Mg2RuH4 [Cmcm, no. 63]; r2SCAN meta-GGA; ratio of bulk modulus to shear modulus 1.55; vl 6.00 km/s; shear wave velocity 3.54 km/s; mean sound velocity vm 3.92 km/s; Debye temperature TD 542 K; κph,min 1.6 W/m·K
Cr4RuIr [F-43m]; r2SCAN meta-GGA (remark: metallic, and in good metals electrons carry most of the heat); ratio of bulk modulus to shear modulus 2.03; vl 6.59 km/s; shear wave velocity 3.59 km/s; mean sound velocity vm 4.01 km/s; Debye temperature TD 520 K; κph,min 1.5 W/m·K